compound; symmetry; functional; result
Ce9YO20; P-1; DFT (r2SCAN); resistivity times mean free path along worst axis 44.8 ×10⁻¹⁶ Ω m²
Ba3Pd4Bi4; Pmmm; r2SCAN+rVV10; resistivity times mean free path along worst axis 31.8 ×10⁻¹⁶ Ω m²
MgPd4P2; Cmmm; DFT (r2SCAN); resistivity times mean free path along worst axis 26.8 ×10⁻¹⁶ Ω m²
Y2CoSi; P21/m; DFT (r2SCAN); resistivity times mean free path along worst axis 60.1 ×10⁻¹⁶ Ω m²
IrSn4; I41/acd; DFT (r2SCAN); resistivity times mean free path along worst axis 28.2 ×10⁻¹⁶ Ω m²
MgAu6Zn6; P6/mmm; DFT (r2SCAN); resistivity times mean free path along worst axis 14.0 ×10⁻¹⁶ Ω m²
ScHf3Pt2; Pmc21; DFT (r2SCAN); resistivity times mean free path along worst axis 39.9 ×10⁻¹⁶ Ω m²
Pd7CuSb2; I4/mmm; DFT (r2SCAN); resistivity times mean free path along worst axis 16.2 ×10⁻¹⁶ Ω m²
Co2VSe4; C2/m; DFT (r2SCAN); "resistivity times mean free path along worst axis 64.9 ×10⁻¹⁶ Ω m²; spin polarisation of current 99 %"
Zr2Pt2Zn; P4/mbm; DFT (r2SCAN); resistivity times mean free path along worst axis 18.2 ×10⁻¹⁶ Ω m²
La3Ga3Al2; Cmcm; DFT (r2SCAN); resistivity times mean free path along worst axis 43.2 ×10⁻¹⁶ Ω m²
Ti6AlBi; Amm2; DFT (r2SCAN); resistivity times mean free path along worst axis 34.5 ×10⁻¹⁶ Ω m²
ScZr3Ru4; Pmmm; DFT (r2SCAN); resistivity times mean free path along worst axis 19.8 ×10⁻¹⁶ Ω m²
Sc9Zr4Al11; Cmmm; DFT (r2SCAN); "resistivity times mean free path along worst axis 44.4 ×10⁻¹⁶ Ω m²; spin polarisation of current 6 %"
WB2; Pmmn; DFT (r2SCAN); resistivity times mean free path along worst axis 21.9 ×10⁻¹⁶ Ω m²
TiRhAs; Pnma; DFT (r2SCAN); resistivity times mean free path along worst axis 120 ×10⁻¹⁶ Ω m²
VP; Pnma; DFT (r2SCAN); resistivity times mean free path along worst axis 42.6 ×10⁻¹⁶ Ω m²
La4Sb2PTe; P2/m; r2SCAN+rVV10; resistivity times mean free path along worst axis 35.4 ×10⁻¹⁶ Ω m²
Ni2PtSn; P4/mmm; DFT (r2SCAN); resistivity times mean free path along worst axis 26.7 ×10⁻¹⁶ Ω m²
Pt3In2Sb; Cmcm; DFT (r2SCAN); resistivity times mean free path along worst axis 17.4 ×10⁻¹⁶ Ω m²
ZrFe6Sn6; P6/mmm; DFT (r2SCAN); resistivity times mean free path along worst axis 106 ×10⁻¹⁶ Ω m²
MoSi; Pnma; DFT (r2SCAN); resistivity times mean free path along worst axis 140 ×10⁻¹⁶ Ω m²
Mg4Au5Bi; P4/mmm; DFT (r2SCAN); resistivity times mean free path along worst axis 18.9 ×10⁻¹⁶ Ω m²
Y8P3NS3; R-3m; DFT (r2SCAN); resistivity times mean free path along worst axis 24.4 ×10⁻¹⁶ Ω m²